Computed values

Calculations on LaIn3 (Pm-3m, cubic) with LDA yield a volume of 25.1 Å³/atom.
Calculations on TiCu2Al (P2/m, monoclinic) (using the NiCu2Al cell parameters) with PBEsol (remark: doubtful) yield a mean Fermi velocity of 2.728 10⁵ m/s.
Calculations on NdNiGa (Pnma) with PBE yield a density of 7.77 g/cm³, an energy above competing phases of -17 meV/atom and a states at Fermi level of 0.64 per eV per atom.
Calculations on MgGeN2 (P3m1, trigonal) with PBEsol yield an elastic constant C33 of 276.8 GPa, an elastic constant C44 of 54.61 GPa, a Poisson's ratio (Hill average) of 0.279, a longitudinal speed of sound in a polycrystal of 7.340 km/s, a transverse speed of sound in a polycrystal of 4.066 km/s and an elastic Debye temperature of 589.5 K.
Calculations on MgPdAs (P63/mmc, hexagonal) with r²SCAN yield a density of 6.57 g/cm³, a cohesive energy of 3.37 eV/atom and a states at Fermi level of 0.48 per eV per atom.
Calculations on Rb2TlSbSe3 (P213) with r²SCAN+rVV10 yield a change of the mean refractive index with pressure of 65.22 10⁻³ per GPa, a largest stress-optic coefficient of 28.97 per TPa, a largest acousto-optic figure of merit for longitudinal sound of 128.1 10⁻¹⁵ s³/kg and a largest Brillouin figure n⁷p²/ρv of 890.3 10⁻⁹ m² s/kg.
Calculations on Ti2YN (P63/mmc, hexagonal) with PET-OMat-S (machine-learned potential) yield an energy of formation of -0.78 eV/atom.
With r²SCAN+rVV10, we obtain for SbO2F (Cmc21, orthorhombic) a net moment of 0.00 μB/atom.